Simulation summary

r²SCAN run on BiMg6Sn5 [Immm] finished: V/N = 24 A^3/atom
r²SCAN run on AsMg3Rh4 [I4/mmm] finished: V/N = 14 A^3/atom
r2SCAN+SOC run on Mg2PbPtSr [I4mm] finished: V/N = 25 A^3/atom
r²SCAN run on AlCaLa [P63/mmc] finished: V/N = 30 A^3/atom
MACE-MPA-0 (machine-learned potential) run on CaGaPt2Si [P4/nmm] finished: V/N = 18 A^3/atom
MACE-MPA-0 (machine-learned potential) run on FeGe2La2Ru [P-4m2], 1 + 1 superlattice finished: V/N = 22 A^3/atom
PET-OMat-S (machine-learned potential) run on Mo2Ti [P63/mmc] finished: V/N = 17 A^3/atom
r2SCAN+rVV10 run on BaFLiTe [P4/nmm] finished: V/N = 24 A^3/atom
HSE06 run on Li6NP [P-6m2], 1 + 1 superlattice finished: V/N = 11 A^3/atom
r²SCAN run on CePa4N5 [R-3m] finished: V/N = 15 A^3/atom
optB88-vdW run on OTe3Zn4 [P-43m], -1.5% biaxial strain in the (001) plane finished: V/N = 24 A^3/atom
r²SCAN run on LaY2B6 [R-3m] finished: V/N = 13 A^3/atom